Calculated properties

Compound, Symmetry, System, Method, Result
CuAu-ordered Ga0.5Al0.5As, -, -, DFT-r2SCAN, vibrational entropy (50 K) 5.6 J/(mol K); vibrational entropy (100 K) 18.4 J/(mol K); vibrational entropy (200 K) 41.6 J/(mol K); vibrational entropy (298 K) 58.8 J/(mol K); vibrational entropy (600 K) 91.8 J/(mol K); vibrational entropy (1000 K) 117.0 J/(mol K)
CrRhAs2, No. 26, -, DFT-r2SCAN, energy above hull 49 meV/atom; cohesive energy 4.09 eV/atom; states at Fermi level 0.38 per eV per atom; unenhanced Sommerfeld coefficient 3.60 mJ/(mol K²); density 8.08 g/cm³
HfZrB4, Immm, -, DFT-r2SCAN, energy above hull 1 meV/atom; cohesive energy 7.20 eV/atom; states at Fermi level 0.09 per eV per atom; unenhanced Sommerfeld coefficient 1.32 mJ/(mol K²); density 8.59 g/cm³; formation energy with spin-orbit coupling -1.065 eV/atom
ordered SrRhGe0.5Si0.5, No. 99, -, r²SCAN+rVV10, energy above hull 36 meV/atom; cohesive energy 4.86 eV/atom; states at Fermi level 0.45 per eV per atom; unenhanced Sommerfeld coefficient 3.15 mJ/(mol K²); density 5.45 g/cm³
TaMn2Ga, No. 123, -, PBEsol+DMFT, electronic heat capacity coefficient γ 59.36 mJ/(mol K²)
Ir3Co, -, "slab cut parallel to the (100) plane, ~8 Å thick, outermost Co replaced by Ni", PBEsol+DMFT, electronic heat capacity coefficient γ 21.572 mJ/(mol K²)
Ca3ReN3, No. 63, -, "r²SCAN, harmonic", ratio of the lowest phonon gap's upper edge to its lower (1 if there is no gap) by r2SCAN 1.3; zero-point energy by r2SCAN 55.4 meV per atom; vibrational entropy at 298 K by r2SCAN 158.2 J/(mol K)
Ti4AgAu5, No. 65, -, PBEsol+DMFT, electronic heat capacity coefficient γ 42.59 mJ/(mol K²)